Calculated properties

| formula | theory | remark | result |
|---|---|---|---|
| Nb3Sn(100) [Pm-3n]/SrO(100) [Fm-3m] interface | r2SCAN+rVV10 | this method failed a lab check: work of separation | work of separation per unit area 1.64 J m-2 |
| Cmcm TiSi2(001) on C2/m HgCdO2(11-1) | r2SCAN+rVV10 | this method failed a lab check: work of separation | work of separation per unit area 2.21 J m-2 |
| CuAu3(100) [Pm-3m]/Sc3InN(100) [Pm-3m] interface | r2SCAN+rVV10 | - | work of separation per unit area 3.12 J m-2; shortest interatomic distance across the interface 2.04 Å; work function difference (CuAu3 minus Sc3InN) 1.57 eV |
| PtAl(100) [P213]/PbSe(100) [Fm-3m] interface | r2SCAN+rVV10 | this method failed a lab check: work of separation | work of separation per unit area 0.99 J m-2 |
| HfMo2(100) [Fd-3m]/ScAs(100) [Fm-3m] interface | r2SCAN+rVV10 | - | work of separation per unit area 2.85 J m-2; shortest interatomic distance across the interface 2.67 Å; work function difference (HfMo2 minus ScAs) -0.53 eV |
| RbCaF3(110) [Pm-3m]/YScO3(100) [Pnma] interface | r2SCAN+rVV10 | - | work of separation per unit area 1.29 J m-2; shortest interatomic distance across the interface 2.06 Å; interface dipole Δ -0.941 eV |
| NaBr(100) [Fm-3m]/RbGeI3(100) [Pm-3m] interface | r2SCAN+rVV10 | - | work of separation per unit area 0.196 J m-2; shortest interatomic distance across the interface 3.04 Å; interface dipole Δ -0.446 eV |
| Fm-3m ZrO2(110) on Pa-3 MgSe2(110) | r2SCAN+rVV10 | - | work of separation per unit area 1.33 J m-2; shortest interatomic distance across the interface 1.88 Å; interface dipole Δ -1.80 eV |
| P63/mmc Pt2B(0001) on Cmcm HfSi2(010) | r2SCAN+rVV10 | - | work of separation per unit area 4.01 J m-2; shortest interatomic distance across the interface 2.44 Å; work function difference (Pt2B minus HfSi2) 1.08 eV |
| Co3O4(100) [Fd-3m]/BaO(100) [Fm-3m] interface | r2SCAN+rVV10 | - | work of separation per unit area 2.07 J m-2; shortest interatomic distance across the interface 1.82 Å; interface dipole Δ 2.21 eV |
| SrCaSn(100) [Pnma]/TaON(100) [P21/c] interface | r2SCAN+rVV10 | - | work of separation per unit area 1.36 J m-2; shortest interatomic distance across the interface 2.29 Å; interface dipole Δ -2.71 eV |
| Rh(001) on MoO2(100) (tugarinovite structure) | r2SCAN+rVV10 | this method failed its lab check | interface separation energy 2.49 J m-2; adhesion work (no more than twice the surface energy of the metal) 2.49 J m-2; contact angle (CA) 101 ° |